{"compound": "TiZrN2Cl2", "space_group": "P2/m", "system": "2D sheet, layer number N = 1", "method": "LDA+U", "remark": "doubtful: it includes the strain energy of another functional's geometry", "cleavage energy [J/m²]": 0.1}
{"compound": "CoCuF6", "space_group": "P2/c", "method": "r2SCAN+U", "density [g/cm³]": 4.27, "decomposition energy (negative if stable) [meV/atom]": 3}
{"compound": "TiNbSi", "space_group": "P4/mbm", "method": "DFT-r2SCAN", "density [g/cm³]": 5.90, "atomization energy per atom [eV per atom]": 5.96, "N(E_F) [per eV per atom]": 0.62}
{"compound": "AsClF4", "space_group": "P1", "method": "r2SCAN+rVV10", "density [g/cm³]": 2.89, "decomposition energy (negative if stable) [meV/atom]": 44, "atomization energy per atom [eV per atom]": 3.25}
{"compound": "Ag4SrAs2", "space_group": "R-3m", "system": "compare: mixture", "method": "DFT (LDA)", "LDA equilibrium volume [Å³ per atom]": 19.33, "LDA-calculated formation enthalpy ΔH_f at 0 K [eV per atom]": -0.333}
{"compound": "rhombohedral Ca3SiO5", "space_group": "R3m", "method": "DFT-r2SCAN", "density [g/cm³]": 3.09, "decomposition energy (negative if stable) [meV/atom]": 52, "atomization energy per atom [eV per atom]": 6.04, "experiment": "density 3.02 g/cm³ (hatrurite)"}
{"compound": "ZnGe2As2S2", "space_group": "P-3m1", "method": "HSE06 with spin-orbit coupling where it matters", "electron effective mass m* [m_e]": 0.30}
{"compound": "IrPd", "space_group": "P4/mmm", "system": "(110) surface, 5.8 Å film", "method": "DFT-PBE", "mean nearest-neighbour (NN) spacing [Å]": 2.685, "z_max − z_min of the slab's atomic positions [Å]": 3.929, "shortest interatomic distance [Å]": 2.643}